Within Boltzmann equation in r²SCAN, In$_6$IrO$_{12}$ (space group No. 148) (remark: without scattering by spins) is found to have an anisotropy factor κ$_{lat}$(max)/κ$_{lat}$(min) at room temperature from the BTE with the r2SCAN meta-GGA of 1.38, a minimum principal component of κ$_{ph}$(300 K) from the BTE at the r²SCAN level of 3.36 W m-1 K-1 and a directionally averaged lattice contribution to the thermal conductivity at room temperature (DFT, r2SCAN) of 3.79 W m-1 K-1.